Calculated properties

Compound; Symmetry; Functional; Remark; E_form [eV/atom]; experimental value
delta-YH2; Fm-3m; RPBE; -; -0.62; formation enthalpy -54 kcal/mol (298.15 K)
BaPdGe2; Pmmn, No. 59; r²SCAN; -; -0.67; -
SrAg2Te2; P-3m1, No. 164; LDA; doubtful: it includes the strain energy of another functional's geometry; -0.66; -
Sr2MgO2Cl2; I4/mmm, No. 139; r²SCAN; -; -2.92; -
CsAgZrSeS2; P2_1/m, No. 11; r²SCAN; -; -1.38; -
Ti3TaIn2C2; P3m1, No. 156; PET-MAD-S 1.6 (machine-learned potential); -; -0.76; -
MgNi2O4; I4_1/amd, No. 141; HSE06; -; -1.59; -
HfB2O5; P21/c; BEEF-vdW; -; -2.77; -
NaY2BiS2; P-3m1; r²SCAN; -; -1.75; -
Cs2Ni2PaS4; C2/m, No. 12; r²SCAN; -; -1.30; -
Ag4Zn2InGa; Cmmm, No. 65; LDA; doubtful: it includes the strain energy of another functional's geometry; 0.02; -
ordered Hf0.5Zr0.5S2; P2/m, No. 10; vdW-DF; -; -1.84; -